Task: estimate the r²SCAN result for Zr4GaGe [I422].
Answer: nearest neighbours (Ga–Ge) 2.71 Å and nearest neighbours (Zr–Ga) 2.87 Å

Q: What does r²SCAN give for Mg2ScS3 [P-3m1]?
A: The permittivity at 633 nm (ε1) is 3.2 and the permittivity at 633 nm (ε2) is 1.0.